Computed values

Calculations on CaFe4Au3O12 (space group Im-3) with r2SCAN meta-GGA yield a mass density of 8.12 g cm⁻³, an energy above the convex hull of competing phases of 36 meV/atom, a cohesion energy of 4.52 eV per atom and a D(E_F) of 0.18 per eV per atom. With r2SCAN meta-GGA, we obtain for BiCoO3 (space group Pcca) a mass density of 7.60 g cm⁻³, an energy above the convex hull of competing phases of 110 meV/atom and a cohesion energy of 4.30 eV per atom. Calculations on CsNa5S3 (space group Amm2) with r2SCAN meta-GGA yield a mass density of 2.62 g cm⁻³, an energy above the convex hull of competing phases of 110 meV/atom and a cohesion energy of 2.83 eV per atom. Calculations on Hf2Li10MoN8 (space group C2/m) with r2SCAN meta-GGA yield a mass density of 5.10 g cm⁻³, an energy above the convex hull of competing phases of 62 meV/atom and a cohesion energy of 4.49 eV per atom. Calculations on CuGeO3 (space group Pnma) with r2SCAN meta-GGA yield a mass density of 5.74 g cm⁻³, an energy above the convex hull of competing phases of 133 meV/atom and a cohesion energy of 4.52 eV per atom. Experiment gives CuGeO3 (Pmma) a density of 5.11 g/cm³. With r2SCAN meta-GGA, we obtain for Nb3P4S3 (space group Im-3m) a mass density of 5.02 g cm⁻³, an energy above the convex hull of competing phases of 204 meV/atom, a cohesion energy of 4.87 eV per atom and a D(E_F) of 0.86 per eV per atom. With optB88-vdW, we obtain for AcTe2Tl (space group Fm-3m) a mass density of 8.47 g cm⁻³. With r2SCAN meta-GGA, we obtain for TlCr(SO4)2 (space group C2/m) a mass density of 4.38 g cm⁻³, an energy above the convex hull of competing phases of -30 meV/atom and a cohesion energy of 4.51 eV per atom. Calculations on AgF6Rb2Rh (space group Fm-3m) with r2SCAN meta-GGA yield a mass density of 5.04 g cm⁻³, an energy above the convex hull of competing phases of -44 meV/atom and a cohesion energy of 3.77 eV per atom. Calculations on F6FeLiPd (space group R3) with r2SCAN meta-GGA yield a mass density of 4.24 g cm⁻³, an energy above the convex hull of competing phases of 26 meV/atom and a cohesion energy of 4.06 eV per atom. Calculations on HgI2O6 (space group P3) with r2SCAN+rVV10 yield a mass density of 6.97 g cm⁻³, an energy above the convex hull of competing phases of 18 meV/atom and a cohesion energy of 2.69 eV per atom. With r2SCAN meta-GGA, we obtain for BiK5O4W (space group C2) (spin polarization neglected) a mass density of 3.71 g cm⁻³ and a cohesion energy of 4.04 eV per atom. Calculations on Cu2InScY (space group P42/mnm) with r2SCAN meta-GGA yield a mass density of 6.41 g cm⁻³, an energy above the convex hull of competing phases of 19 meV/atom, a cohesion energy of 4.07 eV per atom and a D(E_F) of 0.85 per eV per atom. Calculations on AlLiMo2O8 (space group P2) with r2SCAN meta-GGA yield a mass density of 4.81 g cm⁻³, an energy above the convex hull of competing phases of 32 meV/atom and a cohesion energy of 5.65 eV per atom. Experiment gives AlLiMo2O8 (P-1) a density of 3.9 g/cm³ (single crystal). With r2SCAN+rVV10, we obtain for CsS2Y (space group P63/mmc) a mass density of 4.15 g cm⁻³ and a cohesion energy of 5.00 eV per atom. With r2SCAN meta-GGA, we obtain for N3Ti2W2 (space group R-3m) a mass density of 11.34 g cm⁻³, a cohesion energy of 6.85 eV per atom and a D(E_F) of 0.33 per eV per atom. With r2SCAN+rVV10, we obtain for RuPb2H6 (space group Fm-3m) a mass density of 8.36 g cm⁻³, an energy above the convex hull of competing phases of 88 meV/atom and a cohesion energy of 2.91 eV per atom. Calculations on TiTcS2Br2 (space group Imm2) with r2SCAN+rVV10 yield a mass density of 4.97 g cm⁻³ and a cohesion energy of 4.61 eV per atom. Calculations on InGaTe2 (space group P63mc) with r2SCAN meta-GGA yield a mass density of 5.27 g cm⁻³, an energy above the convex hull of competing phases of 25 meV/atom and a cohesion energy of 2.88 eV per atom. With r2SCAN+rVV10, we obtain for BBiO5Te (space group P1) a mass density of 6.29 g cm⁻³, an energy above the convex hull of competing phases of 97 meV/atom and a cohesion energy of 4.82 eV per atom. With r2SCAN meta-GGA, we obtain for Ti2Co2Pt (space group Cmcm) a mass density of 10.00 g cm⁻³, an energy above the convex hull of competing phases of 54 meV/atom, a cohesion energy of 5.41 eV per atom and a D(E_F) of 0.42 per eV per atom. With r2SCAN+rVV10, we obtain for Cd3CsTe4Tl (space group Ima2) a mass density of 6.07 g cm⁻³ and a cohesion energy of 2.53 eV per atom. Calculations on Ba3C2Te2 (space group P-3m1) with r2SCAN meta-GGA yield a mass density of 4.68 g cm⁻³ and a cohesion energy of 4.90 eV per atom. With DFT (PBE), we obtain for B2ClY2 (space group P-6m2) a mass density of 4.95 g cm⁻³, an energy above the convex hull of competing phases of 29 meV/atom, a cohesion energy of 5.45 eV per atom and a D(E_F) of 0.30 per eV per atom. With r2SCAN+rVV10, we obtain for Cs2AgSbI6 (space group P-3m1) a mass density of 4.99 g cm⁻³, an energy above the convex hull of competing phases of 11 meV/atom and a cohesion energy of 2.57 eV per atom. With r2SCAN+U, we obtain for Cl2MnO8 (space group R-3) a mass density of 2.71 g cm⁻³. Calculations on ZrRe2 (space group P63/mmc) with r2SCAN meta-GGA yield a mass density of 14.78 g cm⁻³, a cohesion energy of 7.34 eV per atom and a D(E_F) of 0.76 per eV per atom. Calculations on HfN3Ti2 (space group I4/mmm) with DFT (PBEsol) yield a mass density of 8.633 g cm⁻³, a mean nearest-neighbour (NN) spacing of 2.087 angstrom, an a-axis lattice constant of 3.060 angstrom, a c of 12.99 angstrom and a ⟨d⟩ from the Hf site to its 6 NNs of 2.171 angstrom. With r2SCAN+U, we obtain for CsFeO2 (space group Ima2) a mass density of 4.89 g cm⁻³. With DFT (PBE), we obtain for LuIr7 (space group Fm-3m) a mass density of 20.71 g cm⁻³, an energy above the convex hull of competing phases of 52 meV/atom, a cohesion energy of 7.19 eV per atom and a D(E_F) of 0.71 per eV per atom. With r2SCAN+rVV10, we obtain for K2PdBr4 (space group P4/mmm) a mass density of 3.67 g cm⁻³, an energy above the convex hull of competing phases of -18 meV/atom and a cohesion energy of 3.07 eV per atom. Measurements on it find a density of 3.559 g/cm³. Calculations on AsCa2 (space group I4/mmm) with DFT (PBEsol) yield a mass density of 3.252 g cm⁻³, a mean nearest-neighbour (NN) spacing of 2.979 angstrom, an a-axis lattice constant of 4.488 angstrom, a c of 15.72 angstrom and a ⟨d⟩ from the As site to its 9 NNs of 3.140 angstrom. In experiments on it, a = 4.63, c = 15.56 Å (tetragonal).